- BaSrAg$_2$Se$_2$F$_2$ (space group P4mm, no. 99): r2SCAN + SOC undoped conductivity over relaxation time (a, 900 K) 0.00050 ×10¹⁸ per Ω m s, undoped conductivity over relaxation time (c, 900 K) 0.00024 ×10¹⁸ per Ω m s
- Li2BeSiTe4 (space group I-4): r2SCAN+rVV10 highest phonon frequency 470 cm-1, highest longitudinal phonon frequency at gamma 461 cm-1, mean phonon frequency 218 cm-1, Debye temperature of the mean phonon frequency 419 K, widest phonon gap 127 cm-1, zero point energy 40.6 meV/atom
- In2Ge2O7 (space group Fd-3m), holes: r2SCAN + SOC Seebeck coefficient at 900 K (doping 1e+18 per cm³) 866 μV/K, Seebeck coefficient at 900 K (doping 1e+19 per cm³) 667 μV/K, Seebeck coefficient at 900 K (doping 1e+20 per cm³) 469 μV/K, Seebeck coefficient at 900 K (doping 1e+21 per cm³) 269 μV/K
- POF (space group P21): PET-OMat-S+D3(BJ) (machine-learned potential) (remark: without LO-TO splitting) highest zone-center phonon frequency 912 cm⁻¹
- C$_{24}$H$_{40}$N$_2$O$_{12}$ (space group P$\bar{1}$, no. 2): r2SCAN+rVV10 mean Bader charge (C) 0.30 e, mean Bader charge (H) 0.25 e, mean Bader charge (O) -1.24 e, mean Bader charge (N) -1.12 e
- Ga$_3$NPSb (space group P3m1, no. 156), at a pressure of 2 GPa: MACE-MPA-0 (machine-learned potential) lowest optical phonon at the zone centre (negative if imaginary) 37.24 cm⁻¹
- SrCa(CO3)2 (space group Pmc21), Sr on Ca's site, in the growth that favours it most: r2SCAN with HSE06 band edges (remark: further charges may be stable) formation energy with Fermi level at valence band top (charge 0) 0.18 eV
- Ti$_4$GaC$_2$ (space group Cmcm, no. 63): r2SCAN field gradient Vzz (Ga) 4.22 ×10²¹ V/m², field gradient's asymmetry (Ga) 0.22, quadrupole coupling size (Ga) 17.4 MHz, highest NQR line (Ga) 8.79 MHz, field gradient Vzz (C) 0.35 ×10²¹ V/m², field gradient's asymmetry (C) 0.56
- CSe2 (space group P42/mnm): vdW-DF3-opt2 calculated smallest direct gap 2.160 eV
- Sr$_{16}$Bi$_7$PdPtSc$_7$O$_{48}$ (112) (space group P1, no. 1): r2SCAN (remark: may be polar) surface energy 1.32 J/m²
- LaVO$_4$ (lanthanum vanadate) (space group I4$_1$/a, no. 88): r2SCAN electron density of states mass 5.2 m_e, effective density of conduction states at 300 K 3e+20 per cm³, distance to the next conduction band 0.00 eV, hole mass 3.1 m_e, hole density of states mass 8.4 m_e, effective density of valence states at 300 K 6.1e+20 per cm³
- NaTlTeBr$_6$ (space group P$\bar{3}$1c, no. 163): r2SCAN+rVV10 calculated least direct gap with spin-orbit coupling 1.63 eV
- Ca$_2$Ag$_5$Al$_5$ (space group Pmmm, no. 47): r2SCAN interband ε2 (3 eV) 12, interband ε2 (5 eV) 4.8
- PrOBr (praseodymium oxybromide) (space group P4/nmm, no. 129), temp. 300 K: r2SCAN+rVV10 median speed (heat carriers along the worst direction) 1.2 km/s, median lifetime (heat carriers along the worst direction) 8.0 ps
- Cr$_3$Mo$_3$Ge$_2$ (space group R32, no. 155): r2SCAN density of states within about 0.4 eV of the Fermi level 0.645 states/eV per atom
- Ba$_2$Cu$_3$O$_6$ (space group P2/m, no. 10): r2SCAN shear modulus 23.3 GPa, Young's modulus 63.8 GPa, Poisson ratio 0.37, density 5.39 g/cm³, hydrostatic bulk modulus 72.7 GPa, universal anisotropy index 5.9
- Sr$_2$PdNpO$_6$ (space group C2/m, no. 12): r2SCAN electron mass (along b) 0.96 m_e, electron mass (along c) 1.0 m_e
- BiCu$_2$GaSe$_4$ (space group I$\bar{4}$2m, no. 121): r2SCAN shifted to the HSE06 gap + SOC refractive index at long wavelengths 3.29, electronic permittivity 10.8, refractive index at 589 nm 3.13, birefringence at long wavelengths 0.216, birefringence at 589 nm 0.621, onset of direct absorption at 1 per μm 1.29 eV
- orthorhombic ruthenium diboride, start: r²SCAN: G0W0 from r2SCAN quasiparticle weight Z at the Fermi level by G0W0 from r2SCAN 0.72, narrowing of the bands at the Fermi level by G0W0 from r2SCAN -1 %, occupied bandwidth by G0W0 from r2SCAN 14.62 eV
- Ga$_4$AlP$_2$As$_3$ (space group Imm2, no. 44): r2SCAN onset of strong absorption (10 per μm) 2.540 eV, reflectance at 589 nm 33.06 %, refractive index at 589 nm 3.701, extinction coefficient at 193 nm 2.880
- RbCuMgF$_6$ (space group Imma, no. 74): r2SCAN mean Bader basin volume (Rb) 29.2 Å³, mean Bader basin volume (Cu) 6.9 Å³, mean Bader basin volume (Mg) 4.4 Å³, mean Bader basin volume (F) 14.7 Å³
- CaBe2Ge2-type SrPd$_2$Sb$_2$ (101), Sr termination above PdSb: r2SCAN tensile surface stress averaged over directions 0.8 N/m
- Ba2NpCl8 (space group C2/m): r2SCAN+rVV10 magnetisation 0.12 T
- Mg$_5$Ga$_2$Sn (space group I4/mcm, no. 140): r2SCAN mean Bader charge (Mg) 1.47 e, mean Bader charge (Ga) -2.29 e, mean Bader charge (Sn) -2.80 e